formula	system	theory	remark	result	experiment
P4/mcc tantalum tetratelluride (110)/Fm3̄m lanthanum nitride (100) contact	-	r2SCAN+rVV10 with HSE06 band edges	this method failed a lab check: a barrier's change between two metals on one substrate	ΦBn 0.135 eV; ΦBp 0.507 eV	-
iridium(001) in contact with SnO2-terminated cubic perovskite-type barium stannate (001)	-	r2SCAN+rVV10 with HSE06 band edges	-	ΦBn 0.74 eV	-
film of molybdenum on gallium nitride (101̄0)	-	r2SCAN with HSE06 band edges	this method failed its lab check	ΦBn 0.92 eV; ΦBp 2.23 eV	-
Fm-3m TiN(100) on P212121 KAs(001)	-	r2SCAN+rVV10 with HSE06 band edges	this method failed a lab check: a barrier's change between two metals on one substrate	ΦBn 0.364 eV; ΦBp 0.982 eV	-
titanium aluminide (101) in contact with zirconia(001) (baddeleyite type)	-	r2SCAN+rVV10 with HSE06 band edges	-	ΦBn 0.932 eV	-
P substituting for Si at the TiSi(001)/Si(111) interface	1.95×10¹⁴ per cm²	DFT-HSE06	an idealized interface; the same calculation in r2SCAN failed its lab check	Schottky barrier height for electrons 0.24 eV; hole barrier height 0.91 eV	-
film of aluminum on diamond(111)	-	r2SCAN with HSE06 band edges	this method failed its lab check	ΦBn 4.21 eV; ΦBp 1.09 eV	Al on C (diamond): Schottky barrier for holes = 1.95 eV (p-type)
film of NbRh₃ on Ga₂AsSb(001)	-	r2SCAN with HSE06 band edges	this method failed its lab check	ΦBn 0.17 eV; ΦBp 0.24 eV	-
Pm3̄m YPd₃(111)/Fm3̄m magnesium silicide (111) contact	-	r2SCAN+rVV10 with HSE06 band edges	this method failed a lab check: a barrier's change between two metals on one substrate	ΦBn -0.01 eV; ΦBp 0.55 eV	-
P6₃/mmc Ti₂GaC(101̄0)/I4̄2d silver indium selenide (101) contact	-	r2SCAN+rVV10 with HSE06 band edges	this method failed a lab check: a barrier's change between two metals on one substrate	ΦBn -0.172 eV; ΦBp 1.05 eV	-
film of VNi₃ on gallium nitride (0001̄)	-	r2SCAN with HSE06 band edges	this method failed its lab check	ΦBn 0.84 eV; ΦBp 2.31 eV	-
P4/nmm zirconium silicon sulfide (001)/I4/mmm barium orthostannate (001) contact	-	r2SCAN+rVV10 with HSE06 band edges	this method failed a lab check: a barrier's change between two metals on one substrate	ΦBn 3.43 eV; ΦBp 0.99 eV	-
I4/mcm dicobalt boride (211)/P6₃/mmc molybdenum disulfide (0001) contact	-	r2SCAN+rVV10 with HSE06 band edges	this method failed a lab check: a barrier's change between two metals on one substrate	ΦBn 0.59 eV; ΦBp 0.86 eV	-
P6̄m2 tantalum nitride (101̄0)/C2/c strontium dialuminate (100) contact	-	r2SCAN+rVV10 with HSE06 band edges	this method failed a lab check: a barrier's change between two metals on one substrate	ΦBn 0.35 eV; ΦBp 5.24 eV	-
Fd3̄m LiGa(110)/I4₁/amd scandium vanadate (100) contact	-	r2SCAN+rVV10 with HSE06 band edges	this method failed a lab check: a barrier's change between two metals on one substrate	ΦBn 0.28 eV; ΦBp 3.86 eV	-
film of Pd₂B on gallium nitride (0001̄)	-	r2SCAN with HSE06 band edges	this method failed its lab check	ΦBn 0.80 eV; ΦBp 2.35 eV	-
Im3̄m tantalum(100)/Fm3̄m magnesium oxide (100) contact	-	r2SCAN+rVV10 with HSE06 band edges	this method failed a lab check: a barrier's change between two metals on one substrate	ΦBn 1.90 eV; ΦBp 4.80 eV	-
film of copper on zinc selenide (110)	-	r2SCAN with HSE06 band edges	this method failed a lab check: a barrier's change between two contacts on one III–V crystal; this method failed a lab check: a barrier's change between two nitrides or other such compounds on Si or Ge	ΦBn 0.959 eV; ΦBp 1.33 eV	Cu on ZnSe: Schottky barrier for electrons = 1.1 eV
P4/mbm Ta₃B₂(100)/P6₃/mmc lanthanum fluoride selenide (101̄0) contact	-	r2SCAN+rVV10 with HSE06 band edges	this method failed a lab check: a barrier's change between two metals on one substrate	ΦBn -0.0388 eV; ΦBp 2.49 eV	-
film of ZrRh₃ on 4H-SiC(0001̄)	-	r2SCAN with HSE06 band edges	this method failed its lab check	ΦBn 1.44 eV; ΦBp 1.70 eV	-
I4₁/amd dimolybdenum nitride (001)/Fm3̄m cobalt(II) oxide (100) contact	-	r2SCAN+rVV10 with HSE06 band edges	this method failed a lab check: a barrier's change between two metals on one substrate	ΦBn 1.60 eV; ΦBp 2.02 eV	-
TiAl(101) on YTaO4(010) (M′-fergusonite structure)	-	r2SCAN+rVV10 with HSE06 band edges	-	ΦBn 1.12 eV	-
P4₂/mnm tantalum dioxide (110)/P4̄m2 InGaAs₂(100) [zincblende (110)] contact	-	r2SCAN+rVV10 with HSE06 band edges	this method failed a lab check: a barrier's change between two metals on one substrate	ΦBn -0.06 eV; ΦBp 0.62 eV	-
silicon channel with an a-Ta₀.₉Al₀.₁O₁.₇₅N₀.₄₄ dielectric	-	r2SCAN with hybrid band edges	a learned potential made the glass; this method failed its lab check	ΔEc (Ta₀.₉Al₀.₁O₁.₇₅N₀.₄₄ minus Si) 0.437 eV; ΔEv (barrier for holes from Si into Ta₀.₉Al₀.₁O₁.₇₅N₀.₄₄) 2.794 eV	-